According to r²SCAN, CdGePSb in C2, monoclinic has a conventional cell volume of 427.9 Å³ and a number of atoms in the cell of 16.

According to r²SCAN, CaPb2SrTe4 in P2/m, monoclinic has a unit-cell volume of 282.6 Å³ and a number of formula units Z of 1.

At the HSE level, HfO4Ra2 in Pbam, orthorhombic shows a volume of the unit cell (Z = 2) of 249.6 Å³.

At the r2SCAN+rVV10 level, B2Fe2Ta in I4/mmm, tetragonal shows a cell volume V (Z = 2) of 98.60 Å³.

At the vdW-DF3-opt2 level, Ba2Sn in Pnma, orthorhombic shows a unit cell volume of 505.9 Å³ and a number of formula units Z of 4.

At the GGA-PBEsol level, Co3Si in P63/mmc shows a unit cell volume (8 atoms) of 80.82 Å³.

At the r²SCAN level, Heusler HfPd2Sn shows a cell volume of 282.2 Å³ and a number of atoms in the cell of 16.

At the GGA-PBE level, GeO5W in I4mm, tetragonal shows a cell volume V (Z = 2) of 230.0 Å³.